Simulation summary

formula; space group; case; method; remark; result
Y4TiO4Se4; C2/m; point defect V_{Se}, on the 4i (0.12, 0, 0.63) site; DD-RSH-CAM; "further charges may be stable; By its imaginary polar vibration the perfect crystal would distort at 0 K, and these numbers are for the undistorted form"; transition level above valence band (+2/+1) 1.23 eV
2H-MoS2; -; point defect Al_{Mo}; HSE06; further charges may be stable; "transition level above valence band (0/-1) 0.39 eV; transition level below conduction band (0/-1) 1.06 eV"
AlSiSe3; P-31m; point defect S_{Se}; HSE06; -; "transition level above valence band (0/-2) 2.22 eV; transition level below conduction band (0/-2) 0.29 eV"
a-In2O3; -; point defect Mn_{In}, avg. over sites; r²SCAN; "the same calculation in HSE06 failed its lab check; a learned potential made the glass"; transition level above valence band (+1/0) 1.32 eV
periclase (MgO); -; Ga_{Mg}–Sc_{Mg}; HSE06; -; "transition level above valence band (+2/0) 5.13 eV; transition level below conduction band (+2/0) 1.41 eV; transition level above valence band (0/-1) 6.42 eV; transition level below conduction band (0/-1) 0.12 eV"
lapieite (CuNiSbS3); -; point defect Cu_{Ni}; r2SCAN with HSE06 band edges; further charges may be stable; "transition level above valence band (0/-1) 1.00 eV; transition level below conduction band (0/-1) 0.42 eV"
Ca2TiSnSi2O10; P-1; point defect V_{Sn}; r2SCAN with HSE06 band edges; -; "transition level above valence band (+4/+3) 0.61 eV; transition level below conduction band (+4/+3) 4.44 eV; transition level above valence band (+3/+2) 1.25 eV; transition level below conduction band (+3/+2) 3.80 eV; transition level above valence band (+2/+1) 1.40 eV; transition level below conduction band (+2/+1) 3.65 eV"
CuHg2GaS4; I-4; point defect Li_{Hg}, 2c position, (x, y, z) = (0, 0.5, 0.25); HSE06; -; "transition level above valence band (0/-1) 0.02 eV; transition level below conduction band (0/-1) 0.95 eV"
Al4CO4; Cmc21; C on Al's site, site 8b at 0.23 0.34 0.79; r2SCAN with HSE06 band edges; -; "transition level above valence band (+1/0) 2.79 eV; transition level below conduction band (+1/0) 2.40 eV; transition level above valence band (0/-1) 3.09 eV; transition level below conduction band (0/-1) 2.10 eV; transition level above valence band (-1/-2) 4.86 eV; transition level below conduction band (-1/-2) 0.32 eV"
alpha-GaN; -; In_{Ga}–H_{i}; r²SCAN; -; transition level above valence band (+1/-1) 2.21 eV
delafossite AgScO2; R-3m; Sc vacancy; HSE06; -; "transition level above valence band (-2/-3) 0.83 eV; transition level below conduction band (-2/-3) 2.68 eV"
Sr2MgUO6; P21/c; point defect Nb_{U}; r2SCAN with HSE06 band edges; -; "transition level above valence band (0/-1) 1.05 eV; transition level below conduction band (0/-1) 2.98 eV"
Ca2Pb; Pnma; B on Pb's site; r2SCAN with HSE06 band edges; -; "transition level above valence band (0/-1) 0.01 eV; transition level below conduction band (0/-1) 0.36 eV"
Ba7Zr(BO3)6; R-3; point defect H_{i}; r2SCAN with HSE06 band edges; -; "transition level above valence band (+1/-1) 3.35 eV; transition level below conduction band (+1/-1) 2.39 eV"
Ag3PS4; Pmn21; point defect N_{S}, Wyck. 2a, frac. coords. 0 0.08 0.6; r2SCAN with HSE06 band edges; -; "transition level above valence band (+1/0) 0.04 eV; transition level below conduction band (+1/0) 2.20 eV; transition level above valence band (0/-1) 0.04 eV; transition level below conduction band (0/-1) 2.20 eV"
BaSr4Ti5O15; P4/mmm; point defect V_{O}, Wyck. 2h, x/a = 0.5, y/b = 0.5, z/c = 0.2; r2SCAN with HSE06 band edges; "further charges may be stable; The perfect crystal gains by a distortion that a defect or a carrier set off in another calculation, so it is probably unstable at 0 K, and these numbers are for the undistorted form"; "transition level above valence band (+2/+1) 3.29 eV; transition level below conduction band (+2/+1) 0.00 eV; transition level above valence band (+1/0) 3.29 eV; transition level below conduction band (+1/0) 0.00 eV"
AgTaS3; Cmcm; point defect Sr_{Ag}; HSE06; -; "transition level above valence band (+1/0) 0.36 eV; transition level below conduction band (+1/0) 0.03 eV"
CuGaOS; P21/c; point defect H_{i}; r2SCAN with HSE06 band edges; -; "transition level above valence band (+1/-1) 0.74 eV; transition level below conduction band (+1/-1) 0.59 eV"
fluorite CaF2; -; V_{F}–H_{i}; PBE0; the atom fills the vacancy; transition level above valence band (+2/0) 5.17 eV
Rb2Cd(SeO3)2; R-3m; Cl on O's site; HSE06; -; "transition level above valence band (+1/0) 2.51 eV; transition level below conduction band (+1/0) 2.93 eV; transition level above valence band (0/-1) 3.64 eV; transition level below conduction band (0/-1) 1.80 eV"
InAlSb2; I-42d; Sb on Al's site; HSE06; -; "transition level above valence band (+2/+1) 0.55 eV; transition level below conduction band (+2/+1) 0.78 eV; transition level above valence band (+1/0) 0.96 eV; transition level below conduction band (+1/0) 0.37 eV"
ScAl3N4; Cm; point defect Al_{Sc}; r2SCAN with HSE06 band edges; "further charges may be stable; Its formation energy is below zero at every Fermi level, so either the crystal takes up this defect in bulk, or a competing phase that would limit it isn't listed"; "transition level above valence band (+1/0) 0.44 eV; transition level below conduction band (+1/0) 4.58 eV"
monoclinic HfO2; P21/c; N_{O}–Cu_{i}; PBE0; "the host may rearrange around N_O–Cu_i(+6); N_O–Cu_i(+6) may not be converged; N_O–Cu_i(+5) may not be converged"; transition level above valence band (+6/+5) 1.17 eV
La3AgSiSe7; P63; Ag vacancy; HSE06; -; "transition level above valence band (+1/0) 0.24 eV; transition level below conduction band (+1/0) 2.12 eV; transition level above valence band (0/-1) 0.50 eV; transition level below conduction band (0/-1) 1.86 eV"
Ag2Ta4O11; R-3c; point defect O_{i}; r2SCAN with HSE06 band edges; -; "transition level above valence band (0/-2) 1.47 eV; transition level below conduction band (0/-2) 2.66 eV"
K5AuP2; P63/mmc; point defect S_{P}; HSE06; -; "transition level above valence band (+1/0) 1.19 eV; transition level below conduction band (+1/0) 0.04 eV"
Ba3SrZn2W2O12; R3m; point defect F_{O}, 9b site (0.17, 0.83, 0.58); DD-RSH-CAM; further charges may be stable; "transition level above valence band (+1/0) 4.52 eV; transition level below conduction band (+1/0) 1.04 eV"
HgZnS2; P-4m2; point defect F_{S}; HSE06; -; "transition level above valence band (+1/-1) 1.37 eV; transition level below conduction band (+1/-1) 0.17 eV"
zircon-type YPO4; -; point defect S_{O}; DD-RSH-CAM; further charges may be stable; "transition level above valence band (+4/+2) 1.32 eV; transition level below conduction band (+4/+2) 8.72 eV; transition level above valence band (+2/0) 2.92 eV; transition level below conduction band (+2/0) 7.12 eV; transition level above valence band (0/-2) 7.83 eV; transition level below conduction band (0/-2) 2.21 eV"
maricite-type AgMgVO4; -; point defect Mg_{V}; HSE06; -; "transition level above valence band (+2/+1) 0.29 eV; transition level below conduction band (+2/+1) 3.53 eV; transition level above valence band (+1/0) 0.90 eV; transition level below conduction band (+1/0) 2.92 eV; transition level above valence band (0/-1) 1.12 eV; transition level below conduction band (0/-1) 2.70 eV"
3C-SiC; F-43m; Ru on C's site; r2SCAN with HSE06 band edges; further charges may be stable; "transition level above valence band (+2/0) 0.76 eV; transition level below conduction band (+2/0) 1.47 eV"
Hf3SiO8; I-42m; point defect Si_{i}; HSE06; further charges may be stable; "transition level above valence band (+4/+2) 4.39 eV; transition level below conduction band (+4/+2) 1.93 eV; transition level above valence band (+2/0) 4.63 eV; transition level below conduction band (+2/0) 1.69 eV; transition level above valence band (0/-2) 4.64 eV; transition level below conduction band (0/-2) 1.68 eV"